First-principles data

Compound & Space group & Theory & Remark & Result \\
\hline
monoclinic Be$_{4}$Zn$_{6}$Se$_{3}$STe$_{6}$ & Pm & PBE & - & unit cell volume 483.1 Å³; number of formula units Z 1 \\
tetragonal indium gallium selenide (InGaSe$_{2}$) & P4/mmm & LDA & - & unit cell volume 86.84 Å³; number of formula units Z 1; volume per atom 21.71 Å³ \\
InAlSb2 & Pmmn & BEEF-vdW & - & unit cell volume 211.8 Å³; number of formula units Z 2 \\
tetragonal Ta-Mo-Pt compound TaMoPt$_{2}$ & I4/mmm & r2SCAN & - & unit cell volume (Z = 2) 125.0 Å³ \\
rhombohedral Ca-Pd-Ag-Zn compound CaPdAgZn & R3m & PET-MAD-S 1.6 (machine-learned potential) & - & unit cell volume (hexagonal axes, 12 atoms) 248.6 Å³ \\
hexagonal Ni-Cu-Sn compound NiCu$_{2}$Sn$_{2}$ & P$\bar{6}$m2 & LDA & - & unit cell volume 78.72 Å³; number of atoms in the cell 5 \\
tetragonal AgGaGe$_{2}$As$_{4}$ & I$\bar{4}$ & r2SCAN+rVV10 & - & unit cell volume (16 atoms) 372.0 Å³ \\
Ti3Al & P63/mmc & r2SCAN+rVV10 & - & unit cell volume 131.6 Å³; number of formula units Z 2; volume per atom 16.45 Å³ \\
orthorhombic PtIrGeSi & Pmn2$_{1}$ & MACE-MPA-0 (machine-learned potential) & - & unit cell volume (Z = 2) 124.3 Å³ \\
rhombohedral Ag-Ni-Au-Sn compound AgNi$_{3}$AuSn & R3m & r2SCAN & - & unit cell volume (hexagonal axes, 18 atoms) 268.7 Å³ \\
tetragonal CdZnSi$_{2}$Sb$_{4}$ & I$\bar{4}$ & r2SCAN & - & unit cell volume 462.1 Å³; number of formula units Z 2 \\
trigonal rubidium lithium chloride (RbLiCl$_{2}$) & P3$_{1}$21 & r2SCAN & - & unit cell volume 353.2 Å³; number of formula units Z 3; volume per atom 29.43 Å³ \\
orthorhombic nickel oxide (Ni$_{3}$O$_{4}$) & Cmmm & SevenNet-0 (machine-learned potential) & not the ground state & unit cell volume 143.7 Å³; number of atoms in the cell 14; volume per atom 10.26 Å³ \\
trigonal rubidium silver rhodium sulfide (RbAgRh$_{2}$S$_{4}$) & P$\bar{3}$m1 & HSE06 & - & unit cell volume (8 atoms) 161.7 Å³ \\
Pd5As & C2/m & r2SCAN & - & unit cell volume (24 atoms) 362.6 Å³; volume per atom 15.11 Å³ \\
As2STe2 & R3m & PBE+D3(BJ) & - & unit cell volume (hexagonal axes) 359.2 Å³; number of atoms in the cell 15; volume per atom 23.94 Å³ \\
cubic gallium carbide (Ga$_{4}$C) & P$\bar{4}$3m & rev-vdW-DF2 & - & unit cell volume 81.82 Å³; number of formula units Z 1; volume per atom 16.36 Å³ \\
rhombohedral manganese telluride & R$\bar{3}$m & PBEsol & - & unit cell volume (hexagonal axes, Z = 3) 136.1 Å³ \\
HfSnSiGeO8 & Cm & PBE & - & unit cell volume (Z = 2) 287.5 Å³ \\
tetragonal Ga$_{3}$As$_{2}$P & I$\bar{4}$m2 & PBEsol+D3 & - & unit cell volume 261.9 Å³; number of atoms in the cell 12 \\
Mg3WO6 & R-3 & r2SCAN+rVV10 & - & unit cell volume (hexagonal axes) 646.2 Å³; number of atoms in the cell 60; volume per atom 10.77 Å³ \\
tetragonal cobalt nickel silicide (CoNiSi$_{2}$) & P4/mmm & PBE & - & unit cell volume 44.01 Å³; number of formula units Z 1; volume per atom 11.00 Å³ \\
tetragonal Co$_{2}$O(AsO$_{4}$) & I4$_{1}$/amd & r2SCAN & - & unit cell volume (Z = 4) 371.8 Å³ \\
Ga3AlN3As & Pm & LDA & - & unit cell volume (Z = 1) 106.3 Å³ \\